DFT results

NaAg2Bi3S6 (space group C2/m); HSE06; calculated band gap: 1.4 eV
Mn4H7 (space group P63/mmc, No. 194); r2SCAN+rVV10; calculated band gap: 0.9 eV
Pb3Sr9O2 (space group P-3m1, No. 164); HSE06 (remark: without spin-orbit coupling); calculated band gap: 0.3 eV
Ag2(HF)2(HF2)F2 (space group C2/c); HSE06; calculated band gap: 0.8 eV